1. CuPdSbS<sub>3</sub> in P2<sub>1</sub>2<sub>1</sub>2<sub>1</sub>, interstitial sulfur (S<sub>i</sub>), optimal growth conditions for forming the defect: r2SCAN with HSE06 band edges (remark: further charges may be stable) E<sub>form</sub> at the VBM (q = 0) 1.66 eV, E<sub>form</sub> at the VBM (q = -1) 3.10 eV, E<sub>form</sub> at the VBM (q = -2) 4.67 eV
2. LaRu<sub>2</sub>Si<sub>2</sub>N in I4/mmm: DFT-r2SCAN magnitude of the N quadrupole coupling constant 0.045 MHz, max. NQR freq. (N) 0.033 MHz
3. Rb<sub>2</sub>SrP<sub>2</sub>O<sub>6</sub> in C2/m, temperature: 300 K: DFT-r2SCAN frequency at 50% cumulative lattice thermal conductivity 70 cm^-1, frequency at 90% cumulative lattice thermal conductivity 516 cm^-1
4. C<sub>8</sub>H<sub>18</sub>O<sub>12</sub>U in P-1: r2SCAN with spin–orbit coupling valence-band spin splitting 0.00 meV, valence-band spin-splitting coefficient α 0.00 eV Å, conduction band spin-splitting energy 0.00 meV, linear spin-splitting coefficient of the conduction band 0.00 eV Å